Q: What does r²SCAN give for ZnRuO4 (No. 13)?
A: The unit cell volume (Z = 2) is 127.4 Å³.

Task: estimate the r²SCAN result for Sr2AlSbO5 (P21).
Answer: unit cell volume (Z = 2) 271.4 Å³

Q: What does PBE give for TiSi2O6 (C222)?
A: The unit cell volume is 286.6 Å³ and the number of formula units Z is 2.

Q: What does BEEF-vdW give for Pd2CuIn (No. 225)?
A: The unit cell volume is 259.2 Å³ and the number of atoms in the cell is 16.

Task: estimate the PBE result for zircon-type HfSiO4.
Answer: unit cell volume 265.1 Å³ and number of atoms in the cell 24

Task: estimate the PBE result for zinc-blende GaSb (F-43m).
Answer: unit cell volume 240.4 Å³, number of formula units Z 4 and volume per atom 30.05 Å³

Task: estimate the PET-OMat-S (machine-learned potential) result for ZrPtGa (No. 194).
Answer: unit cell volume (Z = 2) 104.0 Å³

Task: estimate the PBE+D4 result for Ga2AlAs3 (No. 44).
Answer: unit cell volume 273.1 Å³, number of atoms in the cell 12 and volume per atom 22.76 Å³

Task: estimate the PBE+D3(BJ) result for In9AlGa2Te3Se9 (No. 157).
Answer: unit cell volume 699.2 Å³, number of atoms in the cell 24 and volume per atom 29.13 Å³

Task: estimate the rev-vdW-DF2 result for PtMoSe4 (No. 164).
Answer: unit cell volume 126.6 Å³, number of atoms in the cell 6 and volume per atom 21.10 Å³

Task: estimate the HSE06 result for CdSe (P42/mnm).
Answer: unit cell volume (8 atoms) 244.0 Å³ and volume per atom 30.50 Å³

Q: What does HSE06 give for AgF3 (C2/c)?
A: The unit cell volume (Z = 4) is 252.8 Å³.